Calculated properties

compound & space group & method & calculated bandgap energy [eV] \\
\hline
Zn3Te2O & Cmc21, no. 36 & HISS & 1.90 \\